formula; symmetry; case; method; remark; result; expt.
MgZnS2; Pna21; temperature: 300; Boltzmann equation in r2SCAN; -; "average κL (r2SCAN, 300 K) 12.6 W/m·K; smallest principal value of the lattice thermal conductivity tensor at 300 K from the Boltzmann transport equation with r²SCAN 11.73 W/m·K; ratio of maximum to minimum directional lattice thermal conductivity at 300 K from the Boltzmann transport equation with the r2SCAN functional 1.17; ⟨Γ/ω⟩ (phonon BTE, r2SCAN, 300 K) 1.05 %; off-diagonal share of the lattice thermal conductivity at 300 K from r2SCAN Boltzmann transport 1.35 %"; -
Cd2SeS; R3m; temperature: 300; Boltzmann equation in r2SCAN; -; "average κL (r2SCAN, 300 K) 7.66 W/m·K; smallest principal value of the lattice thermal conductivity tensor at 300 K from the Boltzmann transport equation with r²SCAN 7.64 W/m·K; ratio of maximum to minimum directional lattice thermal conductivity at 300 K from the Boltzmann transport equation with the r2SCAN functional 1.00; ⟨Γ/ω⟩ (phonon BTE, r2SCAN, 300 K) 2.05 %; off-diagonal share of the lattice thermal conductivity at 300 K from r2SCAN Boltzmann transport 1.01 %"; -
Gd4Te7; P-42m; temperature: 300; Boltzmann equation in r2SCAN; "without scattering by electrons or spins; metallic, and in good metals electrons carry most of the heat; the lattice part leaves out scattering by electrons, so may be too high"; "average κL (r2SCAN, 300 K) 2.7 W/m·K; smallest principal value of the lattice thermal conductivity tensor at 300 K from the Boltzmann transport equation with r²SCAN 2.19 W/m·K; ratio of maximum to minimum directional lattice thermal conductivity at 300 K from the Boltzmann transport equation with the r2SCAN functional 1.32"; -
tetragonal silicon disulfide; -; temperature: 300; Boltzmann equation in r2SCAN; -; "average κL (r2SCAN, 300 K) 14.5 W/m·K; smallest principal value of the lattice thermal conductivity tensor at 300 K from the Boltzmann transport equation with r²SCAN 13.46 W/m·K; ratio of maximum to minimum directional lattice thermal conductivity at 300 K from the Boltzmann transport equation with the r2SCAN functional 1.23; ⟨Γ/ω⟩ (phonon BTE, r2SCAN, 300 K) 0.54 %; off-diagonal share of the lattice thermal conductivity at 300 K from r2SCAN Boltzmann transport 0.85 %"; -
zinc-blende cadmium telluride; F-43m; temperature: 300; Boltzmann equation in r2SCAN; -; "average κL (r2SCAN, 300 K) 6.2 W/m·K; smallest principal value of the lattice thermal conductivity tensor at 300 K from the Boltzmann transport equation with r²SCAN 6.18 W/m·K; ratio of maximum to minimum directional lattice thermal conductivity at 300 K from the Boltzmann transport equation with the r2SCAN functional 1.00; ⟨Γ/ω⟩ (phonon BTE, r2SCAN, 300 K) 2.70 %; off-diagonal share of the lattice thermal conductivity at 300 K from r2SCAN Boltzmann transport 1.77 %"; thermal conductivity 5.85 W/(m K) (sphalerite, 300 K)